r²SCAN predicts that Na6IF12 (R-3, #148) has an electric field gradient Vzz at Na of -1.54 ×10²¹ V/m², an asymmetry parameter η of the Na EFG tensor of 0.51, a modulus of the sodium nuclear quadrupole coupling e²Qq/h of 3.88 MHz, a Na NQR frequency ν_NQR (highest line) of 2.02 MHz, an electric field gradient Vzz at I of -0.14 ×10²¹ V/m² and an asymmetry parameter η of the I EFG tensor of 0.00. r²SCAN gives Co5V4As5 (I-4, #82) (at 600 K) a third-order force as a percentage of the second-order force for classical thermal displacements of 18, a percentage of the inverse lifetime of heat-carrying phonons due to four-phonon collisions of 4 and a tunnelling contribution as a percentage of thermal conductivity of 3. r2SCAN+U+rVV10 gives CrMg3I8 (C2/m, #12) a magnetization of 0.11 T. r²SCAN predicts that the Al 2p XPS peak of Al9Co2 (P2_1/c, #14) (reference: aluminium, in space group 225) has an electron binding energy with the Fermi level taken as zero of 72.41 eV, a binding energy shift ΔEB of -0.29 eV, an initial-state core-level shift of -0.48 eV and a BE shift due to core-hole screening of 0.19 eV. LDA gives a nanosheet of BSe (two layers, turned 180°, Se over a hollow) a bilayer binding energy of 0.105 J/m2. r²SCAN predicts that Sc2Pd2O7 (Fd-3m, #227) has a band gap pressure coefficient of 13.2 meV/GPa, a calculated band gap volume deformation potential of -2.86 eV, a calculated direct-gap volume deformation potential aV of -3.54 eV and an inverse volume compressibility of 217 GPa. r²SCAN predicts that α-B2O3 (P3121) has a minimum boron–oxygen bond distance d_min of 1.36 Å. r2SCAN+rVV10 gives Ru-99 Mossbauer data on RuLa4N (C2/m, #12) an isomer shift at Ru nuclei with respect to a metallic Ru absorber of 0.33 mm/s, a Ru quadrupole interaction eQV_zz of 0.74 mm/s, an electric field gradient Vzz at Ru of 9.52 ×10²¹ V/m² and an asymmetry parameter η of the Ru EFG tensor of 0.13. r²SCAN gives a (102)-oriented surface of Ga4Pt2ScY (Amm2, #38) (terminated by a half-occupied layer of Sc, with Ga beneath) an electron work function of 4.14 eV. r²SCAN predicts that Mg2NaRbSb2 (P4mm, #99) has a ρ of 3.450 g/cm^3, an average nearest-neighbor distance of 3.114 Å, a unit cell dimension a of 4.733 Å, a cell length c of 8.607 Å and a mean Sb-site bond distance (CN = 4) of 2.908 Å. r2SCAN+rVV10 predicts that NpMgTl2Se4 (P2/m, #10) has an atomic volume of 27.4 Å³ per atom. r2SCAN with HSE06 band edges gives a V(In) center in ordered In0.5Ga0.5N (I-42d, #122) (remark: further charges may be stable) a zero-phonon line energy E_ZPL for capture of a hole by the defect with charge +2 of 0.94 eV, a Franck–Condon relaxation energy on hole trapping by the +2 charge state of 0.44 eV, an emission maximum assuming radiative hole capture by a center of charge +2 of 0.50 eV and a full width at half maximum of the emission band at room temperature for hole capture at charge +2 of 0.41 eV. r2SCAN+U gives MgNi2O3 (Immm) a single-axis rms displacement u_rms (Mg, 298 K) of 0.065 Å, a single-axis rms displacement u_rms (Ni, 298 K) of 0.059 Å and a single-axis rms displacement u_rms (O, 298 K) of 0.065 Å. HSE06 with r2SCAN's spin-orbit shift predicts that HfNI on MoSSe has a calculated band gap Eg of the bottom layer of 1.94 eV and a calculated band gap Eg of the top layer of 1.37 eV. r²SCAN predicts that ZrY4N5 (I4/mmm, #139) has an elastic shear modulus of 137 GPa and a Young's modulus E of 329 GPa. r2SCAN+rVV10 gives C24H22K2O12P4 (P-1, #2) an elastic shear modulus of 7.9 GPa, a Young's modulus E of 21.1 GPa, a transverse contraction ratio of 0.34, a ρ of 1.81 g/cm^3, an inverse volume compressibility of 15.3 GPa and an elastic anisotropy (universal index) of 4.5.